First-principles data

crystal; space group; functional; remark; result
N6 Nb2 W1 Zr3; P3m1; r2SCAN; -; formation enthalpy -1.34 eV/atom
Bi4 Mn1 Se7; C2/m; r2SCAN+rVV10; -; "shear modulus μ 21.7 GPa; tensile modulus 55.2 GPa; Poisson's ratio 0.27; mass per unit volume 7.28 g/cc; K 39.6 GPa; A_U 0.88"
Bi1 La1 Na2 S2 Te2; P2/m; r2SCAN; -; highest Γ-point phonon frequency of the simulation cell 220.7 1/cm
Ge1 W7; I4/mmm; PET-OMat-S (machine-learned potential); without LO-TO splitting; highest-frequency Γ mode without LO–TO splitting 198 1/cm